crystal  symmetry  case  theory  remark  result
VCoB  P-62m  -  r²SCAN  -  heat of formation -0.55 eV/atom
Ti3O3N2  Cmcm  -  r²SCAN  -  specific heat cv at 298 K 0.653 J g⁻¹ K⁻¹
K2NaInI6  R3  -  r2SCAN+rVV10  -  electric field gradient Vzz at Na 0.149 ×10²¹ V/m²; EFG asymmetry parameter η at the Na site 0.00; magnitude of the Na quadrupole coupling constant 0.374 MHz; max. NQR freq. (Na) 0.187 MHz; electric field gradient Vzz at In 0.34 ×10²¹ V/m²; EFG asymmetry parameter η at the In site 0.00
MnCo  Pm-3m  (110) in-plane biaxial strain of +1.2%  PBEsol+DMFT  -  max. long-lived d moment (PM state) 3.276 Bohr magnetons; highest instantaneous on-site magnetic moment of the d electrons 3.498 Bohr magnetons
CoPd7Ga4  Pm  double counting: fixed, bands: pbesol, kelvin: 600  PBEsol+DMFT at 600 K with a fixed double counting  -  spectral weight on magnetic ions normalised to the total at the poorer edge of the DMFT energy gap, assigned 0 if there is no gap or a broad band sets it 0.00 %
ZnSn(SO4)2  R-3  -  r²SCAN  -  average Zn Bader charge 1.50 e; average Sn Bader charge 1.60 e; average S Bader charge 4.06 e; average O Bader charge -1.40 e
CoPt(001) slab  P4/nmm  14.4 Å thick layer  HSE06  doubtful: the cells may be in different spin or electronic states, so their differences needn't come from the stated change  near-Fermi-level density of states (DOS, window half-width ≈ 0.2 eV) 0.366 states/eV per atom; degree of spin polarisation around EF -29.98 %; maximum site-projected spin moment 2.284 Bohr magnetons
Ba6IrAu  C2/m  -  r2SCAN+rVV10  -  heat of formation -0.31 eV/atom